First-principles data

[DFT (PBEsol)] tetragonal thallium nickel bromide (Tl2NiBr5) [I4mm]: mass density = 5.997 g/cm3, average nearest-neighbor distance = 2.610 Å, a-axis lattice constant = 7.396 Å, lattice parameter c = 8.777 Å, mean Tl-site bond distance (CN = 10) = 3.486 Å
[r2SCAN meta-GGA] cubic Rb2KYF6: mass density = 3.39 g/cm3
[r2SCAN meta-GGA] cubic manganese scandium oxide (Mn3ScO6) [Ia-3]: mass density = 4.66 g/cm3, energy relative to competing phases = 28 meV/atom, atomization energy per atom = 5.58 eV/atom
[r2SCAN meta-GGA] trigonal MgGeTeO6 [P312]: mass density = 5.94 g/cm3, energy relative to competing phases = 171 meV/atom, atomization energy per atom = 4.39 eV/atom
[r2SCAN meta-GGA] Pt4Si [I4/m]: mass density = 18.1 g/cm3
[r2SCAN+rVV10] trigonal bismuth selenide (Bi2Se) [P-3m1]: mass density = 8.63 g/cm3, energy relative to competing phases = 13 meV/atom, atomization energy per atom = 2.83 eV/atom, electronic density of states at the Fermi level N(EF) = 0.10 per eV per atom
[r2SCAN meta-GGA] orthorhombic scandium gallium phosphide (Sc2GaP) [Cmcm]: mass density = 4.06 g/cm3, energy relative to competing phases = 8 meV/atom, atomization energy per atom = 4.75 eV/atom, electronic density of states at the Fermi level N(EF) = 0.47 per eV per atom
[r2SCAN meta-GGA] triclinic Na2ScInI4Br2 [P-1]: mass density = 3.882 g/cm3, average nearest-neighbor distance = 2.882 Å, a-axis lattice constant = 7.755 Å, b-axis lattice constant = 7.874 Å, lattice parameter c = 8.054 Å, mean Na-site bond distance (CN = 7) = 3.273 Å
[r2SCAN meta-GGA] rhombohedral Li2YAtO6 [R-3]: mass density = 5.52 g/cm3, DFT+SOC formation energy = -1.686 eV/atom
[r2SCAN meta-GGA] BaAuP [I-4m2]: mass density = 7.834 g/cm3, average nearest-neighbor distance = 2.770 Å, a-axis lattice constant = 4.514 Å, lattice parameter c = 15.20 Å, avg. distance from Ba to its 12 NNs = 3.421 Å
[r2SCAN+rVV10] melt-quenched amorphous As27Ge18Se55 (remark: a learned potential made the glass): ρ = 4.320 g/cm3, Young's modulus of elasticity = 16.378 GPa, mean coordination number (MCN) = 2.630, mean bond length = 2.415 Å, energy of formation = -0.107 eV/atom
[r2SCAN+D4] BiCdO2Br [P21/m]: mass density = 7.23 g/cm3